Calculated properties

Compound  Space group  Case  Theory  Remark  Surface energy [J/m²]
CaNiSn3  I4mm  (101) surface, no spin  r2SCAN meta-GGA  -  0.65
RbLiZnO2 (110)  C2/m  12.7-Å-thick slab  PBEsol+U  doubtful: it includes the strain energy of another functional's geometry  0.87
Ni5GaAl2 (001)  Cmmm  spin polarisation off  r2SCAN meta-GGA  -  2.22
Pt4B3 (100)  C2/c  -  r2SCAN meta-GGA  -  1.18
In2AlAs3  I-4m2  (100) surface  r2SCAN meta-GGA  -  0.65
WMoAl2 (110)  P4mm  11.4-Å-thick slab  r²SCAN+rVV10  doubtful: it includes the strain energy of another functional's geometry  2.27
V5B12 (100)  C2/m  -  r2SCAN meta-GGA  -  2.81
ScAgSe2  P-3m1  (10-10) surface, 6.7 Å film  LAK  doubtful: it includes the strain energy of another functional's geometry  0.52